{"compound": "RaPbZrTiO6", "space_group": "P4mm, #99", "method": "r2SCAN + spin-orbit coupling", "valence-band spin splitting Δ_v [meV]": 0.00, "spin splitting of the conduction band [meV]": 0.00}
{"compound": "BaMg4Ga2Si", "space_group": "P4/mmm, #123", "method": "PET-MAD-S 1.6 (machine-learned potential)", "minimum optical phonon frequency ω_min at the Γ point (imaginary modes negative) [cm⁻¹]": 88.23}